Q: What does r2SCAN shifted to the HSE06 gap give for Tl2Ba2PbCu2O8 in I4/mmm?
A: The computed onset above band gap is 0.59 eV, the onset of direct absorption at 10 per μm is 2.09 eV, the direct absorption at 589 nm is 16 per μm and the efficiency of an ideal solar cell 0.5 μm thick by direct absorption is 16.4 %.

Task: estimate the r2SCAN+rVV10 shifted to the HSE06 gap result for tetragonal Al2BiTe4 in I4/m.
Answer: computed onset above band gap 0.21 eV, onset of direct absorption at 10 per μm 2.65 eV, direct absorption at 589 nm 4.0 per μm and efficiency of an ideal solar cell 0.5 μm thick by direct absorption 26.9 %

Q: What does r2SCAN shifted to the HSE06 gap give for hexagonal MoN2Zn in P63mc?
A: The computed onset above band gap is 1.50 eV, the onset of direct absorption at 10 per μm is 2.50 eV, the direct absorption at 589 nm is 2.2 per μm and the efficiency of an ideal solar cell 0.5 μm thick by direct absorption is 2.9 %.

Task: estimate the r2SCAN+rVV10 shifted to the HSE06 gap result for monoclinic Ag2SSe2Te in Cc.
Answer: computed onset above band gap 0.34 eV, onset of direct absorption at 10 per μm 1.81 eV, direct absorption at 589 nm 33 per μm and efficiency of an ideal solar cell 0.5 μm thick by direct absorption 24.1 %

Task: estimate the r2SCAN+rVV10 shifted to the HSE06 gap result for orthorhombic CuScSnTe3 in Cmcm.
Answer: computed onset above band gap 0.86 eV, onset of direct absorption at 10 per μm 1.80 eV, direct absorption at 589 nm 36 per μm and efficiency of an ideal solar cell 0.5 μm thick by direct absorption 9.4 %

Q: What does r2SCAN+rVV10 shifted to the HSE06 gap give for triclinic C24H18N6 in P-1?
A: The computed onset above band gap is 0.04 eV, the onset of direct absorption at 10 per μm is 0.58 eV and the efficiency of an ideal solar cell 0.5 μm thick by direct absorption is 12.4 %.

Task: estimate the r2SCAN+rVV10 shifted to the HSE06 gap result for monoclinic BiCuSe3Sr in P21/m.
Answer: computed onset above band gap 0.66 eV, onset of direct absorption at 10 per μm 2.82 eV, direct absorption at 589 nm 0.58 per μm and efficiency of an ideal solar cell 0.5 μm thick by direct absorption 15.4 %

Task: estimate the r2SCAN+rVV10 shifted to the HSE06 gap result for monoclinic Bi2K2PaS6 in C2/m.
Answer: computed onset above band gap 0.19 eV, onset of direct absorption at 10 per μm 4.41 eV, direct absorption at 589 nm 0.00 per μm and efficiency of an ideal solar cell 0.5 μm thick by direct absorption 12.3 %